First-principles data

formula  space group  method  result  expt.
chalcopyrite AsGa₂P  -  r²SCAN+SOC  relaxation-time-normalized electrical conductivity of the undoped crystal parallel to the a axis at 900 K 0.00069 ×10¹⁸ per Ω m s; relaxation-time-normalized electrical conductivity of the undoped crystal parallel to the c axis at 900 K 0.00066 ×10¹⁸ per Ω m s  -
Li2GeO3  Cmc21  r²SCAN  modulus of elasticity in shear 44.9 GPa; Young modulus 112 GPa; Poisson's ratio σ 0.25; ρ_calc 3.53 g/cm3; bulk modulus under hydrostatic loading 75.5 GPa; universal anisotropy factor AU 0.10  density 3.49 g/cm³ (single crystal)